Calculated properties

* Sr2SnTeSe5 [Cmc21]: r2SCAN+rVV10 electrons per atom (filled shells, Sn 5s) 1.4, band centre from the Fermi level (filled shells, Sn 5s) -7.77 eV, electrons per atom (filled shells, Sn 5p) 2.1, electrons per atom (filled shells, Te 5s) 1.9, band centre from the Fermi level (filled shells, Te 5s) -11.96 eV, electrons per atom (filled shells, Te 5p) 3.6
* PRhF6 [R-3, rhombohedral]: WC volume 13.0 Å³ per atom
* BaGa2Si2O8 [C2/c], Cr on Ga's site, site 8f at 0.13 0.43 0.89, in the growth that favours it most: r2SCAN with HSE06 band edges formation energy with Fermi level in mid gap 1.15 eV
* SrLu2S2H4 [I4/mmm]: DFT (r2SCAN) volume 14.6 Å³ per atom